Calculated properties

compound	symmetry	theory	result
Ba4Mg3Au	P4/mmm	r2SCAN	imaginary part of the interband dielectric function at 3 eV 6.3; imaginary part of the interband dielectric function at 5 eV 2.5
Hf4AgN2	Cmcm	r2SCAN	imaginary part of the interband dielectric function at 0.5 eV 28; imaginary part of the interband dielectric function at 0.75 eV 35; imaginary part of the interband dielectric function at 1 eV 32; imaginary part of the interband dielectric function at 1.25 eV 27; imaginary part of the interband dielectric function at 1.5 eV 20; imaginary part of the interband dielectric function at 2 eV 16
La3P2S	P-3m1	r²SCAN+rVV10	imaginary part of the interband dielectric function at 0.5 eV 2.6; imaginary part of the interband dielectric function at 0.75 eV 0.58; imaginary part of the interband dielectric function at 1 eV 0.23; imaginary part of the interband dielectric function at 1.25 eV 0.13; imaginary part of the interband dielectric function at 1.5 eV 0.09; imaginary part of the interband dielectric function at 2 eV 2.9
AgGa6Sn	P-1	r2SCAN	imaginary part of the interband dielectric function at 0.5 eV 169; imaginary part of the interband dielectric function at 0.75 eV 80; imaginary part of the interband dielectric function at 1 eV 46; imaginary part of the interband dielectric function at 1.25 eV 38; imaginary part of the interband dielectric function at 1.5 eV 33; imaginary part of the interband dielectric function at 2 eV 30
RuZn2	I41/amd	r2SCAN	imaginary part of the interband dielectric function at 3 eV 15; imaginary part of the interband dielectric function at 5 eV 10
LaTiN2	Pmmn	r2SCAN	imaginary part of the interband dielectric function at 3 eV 3.5; imaginary part of the interband dielectric function at 5 eV 7.7
ZrMo3B2C2	Amm2	r2SCAN	imaginary part of the interband dielectric function at 3 eV 17; imaginary part of the interband dielectric function at 5 eV 13
NbV2Ga	P4/mmm	r2SCAN	imaginary part of the interband dielectric function at 3 eV 24; imaginary part of the interband dielectric function at 5 eV 9.7
HfFeIrSn	F-43m	r2SCAN	imaginary part of the interband dielectric function at 3 eV 19; imaginary part of the interband dielectric function at 5 eV 12
NiCu5Ga2	Pbam	r2SCAN	imaginary part of the interband dielectric function at 0.5 eV 96; imaginary part of the interband dielectric function at 0.75 eV 38; imaginary part of the interband dielectric function at 1 eV 18; imaginary part of the interband dielectric function at 1.25 eV 12; imaginary part of the interband dielectric function at 1.5 eV 11; imaginary part of the interband dielectric function at 2 eV 15
Sm3Pt7Sb4	C2/m	r2SCAN	imaginary part of the interband dielectric function at 0.5 eV 44; imaginary part of the interband dielectric function at 0.75 eV 33; imaginary part of the interband dielectric function at 1 eV 24; imaginary part of the interband dielectric function at 1.25 eV 20; imaginary part of the interband dielectric function at 1.5 eV 20; imaginary part of the interband dielectric function at 2 eV 19
Er2Mn3Si5	P4/mnc	r2SCAN	imaginary part of the interband dielectric function at 3 eV 15; imaginary part of the interband dielectric function at 5 eV 11
Mg2TiRh2	Cmmm	r2SCAN	imaginary part of the interband dielectric function at 0.5 eV 54; imaginary part of the interband dielectric function at 0.75 eV 41; imaginary part of the interband dielectric function at 1 eV 33; imaginary part of the interband dielectric function at 1.25 eV 41; imaginary part of the interband dielectric function at 1.5 eV 30; imaginary part of the interband dielectric function at 2 eV 19
SrAgZn	C2/m	r2SCAN	imaginary part of the interband dielectric function at 3 eV 4.8; imaginary part of the interband dielectric function at 5 eV 3.4
LaZn2GaGe	P4/nmm	r2SCAN	imaginary part of the interband dielectric function at 0.5 eV 67; imaginary part of the interband dielectric function at 0.75 eV 30; imaginary part of the interband dielectric function at 1 eV 35; imaginary part of the interband dielectric function at 1.25 eV 38; imaginary part of the interband dielectric function at 1.5 eV 30; imaginary part of the interband dielectric function at 2 eV 25
CaCuSn2	Cmcm	r2SCAN	imaginary part of the interband dielectric function at 0.5 eV 34; imaginary part of the interband dielectric function at 0.75 eV 36; imaginary part of the interband dielectric function at 1 eV 36; imaginary part of the interband dielectric function at 1.25 eV 28; imaginary part of the interband dielectric function at 1.5 eV 23; imaginary part of the interband dielectric function at 2 eV 19
Ca2Pt4Zn3	Cmce	r2SCAN	imaginary part of the interband dielectric function at 0.5 eV 105; imaginary part of the interband dielectric function at 0.75 eV 56; imaginary part of the interband dielectric function at 1 eV 35; imaginary part of the interband dielectric function at 1.25 eV 28; imaginary part of the interband dielectric function at 1.5 eV 25; imaginary part of the interband dielectric function at 2 eV 19
ScTiRh4Al2	P4/mmm	r2SCAN	imaginary part of the interband dielectric function at 3 eV 18; imaginary part of the interband dielectric function at 5 eV 12
Sr2Au2In	C2/c	r2SCAN	imaginary part of the interband dielectric function at 0.5 eV 75; imaginary part of the interband dielectric function at 0.75 eV 58; imaginary part of the interband dielectric function at 1 eV 38; imaginary part of the interband dielectric function at 1.25 eV 26; imaginary part of the interband dielectric function at 1.5 eV 21; imaginary part of the interband dielectric function at 2 eV 10
MgRhSi	P4/nmm	r2SCAN	imaginary part of the interband dielectric function at 0.5 eV 30; imaginary part of the interband dielectric function at 0.75 eV 17; imaginary part of the interband dielectric function at 1 eV 17; imaginary part of the interband dielectric function at 1.25 eV 19; imaginary part of the interband dielectric function at 1.5 eV 19; imaginary part of the interband dielectric function at 2 eV 15
Zr5Pb3Te	P6_3/mcm	r2SCAN	imaginary part of the interband dielectric function at 0.5 eV 67; imaginary part of the interband dielectric function at 0.75 eV 55; imaginary part of the interband dielectric function at 1 eV 34; imaginary part of the interband dielectric function at 1.25 eV 24; imaginary part of the interband dielectric function at 1.5 eV 21; imaginary part of the interband dielectric function at 2 eV 15
GaSn2Sb	I-42d	r²SCAN+rVV10	imaginary part of the interband dielectric function at 0.5 eV 3.3; imaginary part of the interband dielectric function at 0.75 eV 4.0; imaginary part of the interband dielectric function at 1 eV 7.0; imaginary part of the interband dielectric function at 1.25 eV 21; imaginary part of the interband dielectric function at 1.5 eV 22; imaginary part of the interband dielectric function at 2 eV 15
Cu5ZnAl4	P4/mmm	r2SCAN	imaginary part of the interband dielectric function at 3 eV 14; imaginary part of the interband dielectric function at 5 eV 5.2
TaIrB	Pmma	r2SCAN	imaginary part of the interband dielectric function at 0.5 eV 52; imaginary part of the interband dielectric function at 0.75 eV 43; imaginary part of the interband dielectric function at 1 eV 36; imaginary part of the interband dielectric function at 1.25 eV 30; imaginary part of the interband dielectric function at 1.5 eV 23; imaginary part of the interband dielectric function at 2 eV 24